Simulation summary

- orthorhombic Yb2Ag7 (Cmcm): r²SCAN C11 128 GPa, C12 59.5 GPa, C13 53.3 GPa, C22 120 GPa, C23 52.7 GPa, C33 128 GPa
- Sr2YBiO6 (P21/c): r²SCAN C11 210 GPa, C12 101 GPa, C13 79.6 GPa, C22 219 GPa, C23 73.8 GPa, C33 231 GPa
- tetragonal TiTa8 (I4/mmm): r²SCAN C11 242 GPa, C12 160 GPa, C13 160 GPa, C33 232 GPa, C44 63.2 GPa, C66 62.1 GPa
- trigonal YAlWO6 (P-31c): r²SCAN C11 330 GPa, C12 140 GPa, C13 108 GPa, C33 213 GPa, C44 80.7 GPa, C15 30.1 GPa
- monoclinic BaSrPdO3 (C2/m): r²SCAN C44 41.4 GPa, C55 43.2 GPa, C66 55.3 GPa, C15 20.2 GPa, C25 -0.9 GPa, C35 1.1 GPa
- tetragonal Sr2Pd4Ga3Sb (P-4m2): r²SCAN C11 127 GPa, C12 51.7 GPa, C13 75.4 GPa, C33 115 GPa, C44 29.5 GPa, C66 14.2 GPa
- orthorhombic AgNiSbS3 (P2_12_12_1): r²SCAN C44 8.9 GPa, C55 8.8 GPa, C66 12.4 GPa
- triclinic C14H18N12O8Zn (P-1): r²SCAN+rVV10 C44 10.9 GPa, C55 5.4 GPa, C66 12.5 GPa, C14 -1.1 GPa, C15 -1.7 GPa, C16 -6.5 GPa
- monoclinic Ca2Au3Ga (Cm): r²SCAN C46 3.9 GPa
- MoCr2C (Cmcm): r²SCAN C11 534 GPa, C12 229 GPa, C13 248 GPa, C22 492 GPa, C23 227 GPa, C33 463 GPa
- triclinic K2Fe(SO4)2·2H2O (P-1): r²SCAN+U C24 -0.3 GPa, C25 -2.6 GPa, C26 -3.1 GPa, C34 6.1 GPa, C35 -4.4 GPa, C36 -8.1 GPa
- orthorhombic Ca5Sn2As6 (Pbam): r²SCAN+rVV10 C11 63.9 GPa, C12 55.6 GPa, C13 23.9 GPa, C22 66.6 GPa, C23 28.1 GPa, C33 110 GPa
- monoclinic Cu2ZnSiTe2Se2 (C2): r²SCAN C11 102 GPa, C12 50.5 GPa, C13 38.1 GPa, C22 88.3 GPa, C23 50.7 GPa, C33 99.9 GPa
- orthorhombic SrTb2O4 (Pnma): r²SCAN C44 72.3 GPa, C55 59.7 GPa, C66 59.1 GPa
- tetragonal SrAg2GaSi (I4mm): r²SCAN C11 127 GPa, C12 21.8 GPa, C13 56.2 GPa, C33 113 GPa, C44 39.1 GPa, C66 24.6 GPa
- triclinic SrCa2Si3O9 (P-1): r²SCAN C45 -1.5 GPa, C46 -6.4 GPa, C56 -4.7 GPa